First-principles data

With LDA, we obtain for triclinic Cu-Al compound Cu2Al5 (No. 2) a cell volume of 100.3 Å³ and a number of atoms in the cell of 7. With r2SCAN, we obtain for Sc2HfP (Cmcm) a volume of the conventional unit cell of 315.2 Å³, a number of atoms in the cell of 16 and a volume per atom of 19.70 Å³.